Simulation summary

With r2SCAN+rVV10, we obtain for arsenopyrite-type OsAsS a lattice thermal conductivity along a at 300 K by the Boltzmann equation in r2SCAN of 30.84 W/(m K), a lattice thermal conductivity along b at 300 K by the Boltzmann equation in r2SCAN of 33.01 W/(m K), a lattice thermal conductivity along c at 300 K by the Boltzmann equation in r2SCAN of 35.66 W/(m K), a free path beyond which half of the heat is carried at 300 K by the Boltzmann equation in r2SCAN of 159.3 nm, a mean lattice thermal conductivity with one isotope of each element at 300 K by the Boltzmann equation in r2SCAN of 33.51 W/(m K) and a share of the heat-carrying phonons' scattering that is by four-phonon collisions at 300 K by the Boltzmann equation in r2SCAN of 1.6 %. With DFT (LDA), we obtain for the (11-20) facet of hexagonal WMo2Ru3 (P-6m2) (6.9 Å slab) a density of states within about 0.2 eV of the Fermi level of 1.171 states/eV per atom. Calculations on orthorhombic lithium hydrazinium fluoroberyllate (LiBeN2H5F4) (Pna2_1) with DFT-r2SCAN yield a switching barrier upper bound of 55.9 meV/atom, a polar well depth upper bound of 55.9 meV/atom, an ideal switching field upper bound of 197 MV/cm and a non-polar reference's energy above the crystal of 55.9 meV/atom. Calculations on tetragonal Nb5GeB2 (I4/mcm) with DFT-r2SCAN yield a nearest neighbours (B–B) of 2.02 Å, a nearest neighbours (Nb–B) of 2.41 Å and a nearest neighbours (Nb–Ge) of 2.69 Å. Calculations on SrCaTi4O10 (P1) (-2% biaxial strain in the (100) plane) with WC yield a calculated band gap of 2.93 eV. Calculations on a missing O atom in monoclinic Hf3O3N2 (Cm) (crystallographic site 2a located at 0.81, 0, 0.32) with DFT-HSE06 (remark: further charges may be stable) yield a transition level above valence band (+2/+1) of 2.23 eV, a transition level below conduction band (+2/+1) of 2.20 eV, a transition level above valence band (+1/0) of 2.94 eV and a transition level below conduction band (+1/0) of 1.49 eV. Calculations on the (001) surface of Sr3ScSb3 (P21/c) (ending in Sr over Sb, from the bulk band edges) with r2SCAN+rVV10 yield a surface ionization energy of 3.52 eV. Calculations on GdIr2Si2 (I4/mmm) with DFT-HSE06 (remark: not the ground state) yield a density of states within about 0.2 eV of the Fermi level of 0.248 states/eV per atom, a spin polarisation near the Fermi level of 11.61 % and a largest spin moment on one atom of 7.102 μB. With DFT-r2SCAN, we obtain for tetragonal Be2GeSiN4 (I-4) a static dielectric constant of 8.7. Calculations on VFeP (Pnma) with DFT-r2SCAN yield a states at the Fermi level per eV per atom of its element (V 3d) of 0.39, a states at the Fermi level per eV per atom of its element (Fe 3d) of 0.27 and a states at the Fermi level per eV per atom of its element (P 3p) of 0.017. With HISS, we obtain for orthorhombic NbRu4Al3 (Cmmm) (under biaxial strain of -1.6% in the (100) plane) a density of states within about 0.2 eV of the Fermi level of 0.202 states/eV per atom. With DFT-r2SCAN, we obtain for tetragonal BaPdPtAs2 (I4/mmm) a permittivity at 633 nm (ε1) of -0.89 and a permittivity at 633 nm (ε2) of 13. Calculations on the (100) facet of monoclinic silicon diselenide (SiSe2) (P2_1/c) (outermost layer Se, subsurface Se and Si, from the bulk band edges) with DFT-HSE06 yield a surface ionization energy of 6.42 eV. With DFT-PBEsol, we obtain for triclinic CsRbHg3Sn2S8 (P1) a calculated band gap of 1.54 eV. Calculations on hole carriers in WZ aluminum arsenide with HSE06 + SOC yield a highest power factor over relaxation time (with a coefficient of at least 100 microvolt per K, 300 K) of 5.1 ×10¹⁰ W/(m K² s) and a highest power factor over relaxation time (with a coefficient of at least 100 microvolt per K, 600 K) of 16 ×10¹⁰ W/(m K² s). Calculations on a 2D slab of SnGeSe4 with DFT-HSE06 yield an electron affinity of 5.37 eV.